crystal  symmetry  theory  result
Pt$_{3}$Mo  P6$_{3}$/mmc  LDA  unit cell volume (Z = 2) 117.7 Å³
RuPd$_{3}$  Imm2  PBEsol  unit-cell volume 113.8 Å³; number of atoms in the cell 8
CdZn2  Fd-3m  r2SCAN  unit cell volume 397.7 Å³; number of formula units Z 8
Na4SnSb3  Amm2  r²SCAN+rVV10  unit cell volume 413.1 Å³; number of formula units Z 2
LiBrF$_{2}$  P6$_{3}$/mmc  PET-MAD-S 1.6 (machine-learned potential)  cell volume 119.5 Å³; number of atoms in the cell 8
nickel oxide (NiO)  R$\bar{3}$m  PBE  unit-cell volume (hexagonal axes) 55.20 Å³; number of formula units Z 3; volume per atom 9.199 Å³
Ga$_{2}$CuTi$_{2}$Zr  I4/mmm  HISS  volume of the unit cell (24 atoms) 386.6 Å³; volume per atom 16.11 Å³
Al$_{4}$W$_{2}$La  I4/mmm  HISS+SOC  cell volume (14 atoms) 249.0 Å³